First-principles data

Al2Ti6P (P-62m, hexagonal) / PET-OMat-S (machine-learned potential) / G_VRH 58.48 GPa / polycrystalline Young's modulus (Hill) 150.9 GPa / stiffness matrix element C11 205.3 GPa / stiffness matrix element C12 64.72 GPa / stiffness matrix element C13 100.9 GPa / stiffness matrix element C33 142.0 GPa
InZn6Ba2 (P-3m1, trigonal) / SevenNet-l3i5 (machine-learned potential) / G_VRH 8.66 GPa / polycrystalline Young's modulus (Hill) 24.05 GPa / stiffness matrix element C11 40.81 GPa / stiffness matrix element C12 32.77 GPa / stiffness matrix element C13 29.45 GPa / stiffness matrix element C33 60.65 GPa
KGaSn (P63/mmc) / PBEsol (remark: doubtful: the smearing may have much effect on the result) / G_VRH 15.64 GPa / polycrystalline Young's modulus (Hill) 38.01 GPa / stiffness matrix element C11 68.39 GPa
Zn2ScPd2 (C2/m) / MACE-MPA-0 (machine-learned potential) / G_VRH 21.60 GPa / polycrystalline Young's modulus (Hill) 59.79 GPa / Poisson's ratio (Hill) 0.384 / speed of sound (longitudinal, polycrystalline) 3.809 km/s / polycrystalline shear wave velocity 1.655 km/s / Debye temperature from elastic wave velocities 219.2 K